Simulation summary

r2SCAN+U run on cobalt iridium oxide Co3Ir2O7 (Pmn2_1) finished: energy of formation = -1.04 eV per atom
PBEsol run on TiWO5 (C2/c) finished: hole mass (harmonic mean over directions) = 2.530 m_e
r2SCAN+rVV10 run on C14H6Cl2CuN2O8 (P-1) finished: electron density of states mass = 19 m_e, effective density of conduction states at 300 K = 2.1e+21 per cm³, distance to the next conduction band of its spin = 0.00 eV, hole mass = 4.5 m_e, hole density of states mass = 5.7 m_e, effective density of valence states at 300 K = 3.4e+20 per cm³
r2SCAN+rVV10 run on In8SbAs7 (F-43m), 300 K finished: lattice thermal conductivity = 16 W/(m K), isotopically pure lattice thermal conductivity = 16 W/(m K), lattice thermal conductivity in 100 nm grains = 5.4 W/(m K), lattice thermal diffusivity = 12 mm²/s, isochoric heat capacity = 1.37 MJ/(m³ K), heat capacity weighted anharmonic linewidth percent of frequency = 1.0
PET-OMAD-S (machine-learned potential) run on Cs2ZnCl2Br2 (I4/mmm) finished: lowest optical phonon at the zone centre (negative if imaginary) = -61.71 cm⁻¹
HSE06 run on intermetallic ZrMnPd6 (P4/mmm) finished: calculated band gap = 0.00 eV
MACE-MPA-0 (machine-learned potential) run on SnHgS2 (P3m1) (remark: doubtful: it relaxed to a cell whose proportions differ from the given one's by over 8%; without LO-TO splitting) finished: top optical phonon = 334 cm⁻¹
PBEsol run on HfNbAsP (P-6m2) finished: lowest optical phonon at the zone centre (negative if imaginary) = 88.53 cm⁻¹